When AlTeI (P21/c) is calculated with r2SCAN, the magnetic moment per formula unit is 0.00 μB.

When K2CrIr3P4 (potassium chromium iridium phosphide) (C222, #21) is calculated with r2SCAN, the total magnetic moment is 0.00 μB/formula unit.